Computed values

According to HSE06, Y3IrNi2Al3 [P-62m] (remark: doubtful: it includes the strain energy of another functional's geometry) has a formation energy of -0.77 eV per atom.